DFT results

1. AsKMg (space group P4/nmm, #129), 300 K: r²SCAN+rVV10 lattice thermal conductivity (a) 6.3 W/(m K), lattice thermal conductivity (b) 6.3 W/(m K), lattice thermal conductivity (c) 2.2 W/(m K)
2. CrHoO6Te (space group P-31c, #163): r²SCAN+U bulk modulus 168 GPa
3. C8H14ClNO (space group P2_1, #4): r²SCAN+rVV10 mean electron effective mass 3.50 m_e
4. C2Nb3 (space group R-3c, #167): r2SCAN density 7.727 g/cm³, mean distance to the nearest neighbour 2.172 Å, lattice constant a 5.475 Å, lattice constant c 15.04 Å, mean distance from the Nb site to its 4 nearest neighbours 2.207 Å
5. TlBa2CuHgO5 (space group I4mm): r²SCAN+U mean Bader charge (Tl) 0.82 e, mean Bader charge (Ba) 1.56 e, mean Bader charge (Cu) 1.16 e, mean Bader charge (Hg) 0.71 e, mean Bader charge (O) -1.16 e
6. C28H34N8O8S2 (space group P-1, #2): r²SCAN+rVV10 shifted to the HSE06 gap refractive index at long wavelengths 1.75, electronic permittivity 3.05, refractive index at 589 nm 1.80, birefringence at long wavelengths 0.339, birefringence at 589 nm 0.428, Abbe number 15
7. B4Ti3 (space group Immm, #71): HSE06+SOC undoped carriers of each sign (300 K) 1.2e+22 per cm³, undoped carriers of each sign (600 K) 1.2e+22 per cm³, undoped carriers of each sign (900 K) 1.2e+22 per cm³
8. CoInPdZr (space group F-43m, #216): r2SCAN unscreened plasma energy of free electrons 3.42 eV, lowest plasmon 13.67 eV, sunlight absorbed by an opaque piece 50 %, daylight through a 10 nm film 27 %, mean interband ε2 from 800 to 2500 nm 25
9. β-tellurium trioxide: r2SCAN vibrational free energy (50 K) 78 meV/atom, vibrational free energy (100 K) 77 meV/atom, vibrational free energy (200 K) 71 meV/atom, vibrational free energy (298 K) 58 meV/atom, vibrational free energy (600 K) -15 meV/atom, vibrational free energy (1000 K) -166 meV/atom
10. La2PRh6 (space group Fm-3m, #225): r2SCAN (remark: the magnetic order is undecided) net magnetic moment 0.09 μB/atom
11. B4Be2Ir6NaSr2 (space group Fddd, #70): r2SCAN net magnetic moment 0.00 μB/atom
12. Re (0001)–monolayer phosphorene interface: r²SCAN+rVV10 with HSE06 band edges (remark: the sheet didn't stay whole; this method failed a lab check: a barrier's change between two contacts, against spectra) electron barrier 0.597 eV, hole barrier 0.920 eV
13. IrPSr (space group P2_13, #198), positive charge carriers (holes): HSE06+SOC Seebeck coefficient at 600 K (doping 1e+18 per cm³) 8 μV/K, Seebeck coefficient at 600 K (doping 1e+19 per cm³) 8 μV/K, Seebeck coefficient at 600 K (doping 1e+20 per cm³) 8 μV/K, Seebeck coefficient at 600 K (doping 1e+21 per cm³) 10 μV/K
14. Br6KReTl (space group P-31c, #163): r²SCAN+rVV10 shifted to the HSE06 gap calculated onset above band gap 0.05 eV, onset of direct absorption at 10 per μm 2.91 eV, direct absorption at 589 nm 0.00 per μm, efficiency of an ideal solar cell 0.5 μm thick by direct absorption 7.7 %
15. F10Pu3Rb (space group Fm-3m, #225): r2SCAN magnetisation 0.52 T
16. CdMg3 (space group P6_3/mmc, #194): r2SCAN volume 21.4 Å³/atom
17. aluminum niobate (space group C2/m, #12): r2SCAN rms displacement at 298 K (O, a) 0.083 Å, rms displacement at 298 K (O, b) 0.079 Å, rms displacement at 298 K (O, c) 0.076 Å
18. C2NZr3 (space group I4/mmm, #139): r2SCAN mean Bader basin volume (Zr) 11.4 Å³, mean Bader basin volume (C) 14.5 Å³, mean Bader basin volume (N) 13.2 Å³
19. Cd5TeS4 (space group R3m), at 300 K: r²SCAN+rVV10 lattice thermal conductivity within one 100 nm grain (a) 3.1 W/(m K), lattice thermal conductivity within one 100 nm grain (b) 3.1 W/(m K), lattice thermal conductivity within one 100 nm grain (c) 1.2 W/(m K)
20. zinc oxide (space group F-43m, #216), +2.4% axial strain in the [001] direction: LDA lowest optical phonon at the zone centre (negative if imaginary) 398.6 cm⁻¹
21. Rh2CoNiAl4 (space group P4mm): r2SCAN formation energy -0.88 eV/atom
22. cadmium chromium sulfide thiospinel: r²SCAN+SOC orbital moments (spins along a, Cr) -0.020 μB
23. O7P2Tc (space group P2_1, #4): r2SCAN formation energy -2.14 eV/atom
24. O6PtSr3Zn (space group R-3c, #167), Pt-on-Zn antisite defect: DD-RSH-CAM transition level above valence band (+2/0) 1.29 eV, transition level below conduction band (+2/0) 4.38 eV, transition level above valence band (0/-1) 4.10 eV, transition level below conduction band (0/-1) 1.57 eV, transition level above valence band (-1/-2) 4.89 eV, transition level below conduction band (-1/-2) 0.78 eV
25. In3IrRh2 (space group Cmmm, #65): r2SCAN unscreened plasma energy of free electrons 4.29 eV, least unscreened plasma energy over polarisations 4.05 eV, lowest plasmon 12.81 eV, sunlight absorbed by an opaque piece 46 %, daylight through a 10 nm film 31 %, width of hyperbolic range 0.00 eV
26. Al3Fe2Ni (space group P4/mmm, #123), substitutional Sn on the Al site (next to 6 Al, 4 Fe and 4 Ni), substituted fraction x = 1/12: MACE-MPA-0 (machine-learned potential) substitution energy 1.64 eV
27. ClErH2O2 (space group P2_1/m, #11): HSE06 electronic permittivity 3.23, refractive index 1.80, birefringence 0.065, reflectance below the gap 0.081, electronic polarisability 6.93 Å³ per formula unit
28. Al4ErNi (space group Cmcm, #63): r2SCAN nearest neighbours (Ni–Al) 2.30 Å, nearest neighbours (Al–Al) 2.59 Å, nearest neighbours (Er–Al) 2.97 Å
29. vertical PbO/BiOBr heterostructure of monolayers: r²SCAN+rVV10 with HSE06 band edges electron barrier from the lower sheet into the upper 2.97 eV
30. Ca3Mg4Zn4 (space group Immm, #71): r2SCAN elastic constant (C44) 12.0 GPa, elastic constant (C55) 22.4 GPa, elastic constant (C66) 36.7 GPa
31. C2SiV5 (space group I4/mcm, #140): r2SCAN mean Bader charge (V) 0.99 e, mean Bader charge (Si) -1.63 e, mean Bader charge (C) -1.66 e
32. CaMg4S5 (space group C2/m, #12), 600 K: r2SCAN lattice thermal conductivity 3.0 W/(m K), isotopically pure lattice thermal conductivity 3.0 W/(m K), lattice thermal conductivity in 100 nm grains 2.6 W/(m K), lattice thermal diffusivity 1.4 mm²/s, isochoric heat capacity 2.16 MJ/(m³ K), heat capacity weighted anharmonic linewidth percent of frequency 4.8